Computed values

At the r²SCAN level, TiW3 in Fm-3m shows a magnetic moment of 0.00 μB/formula unit.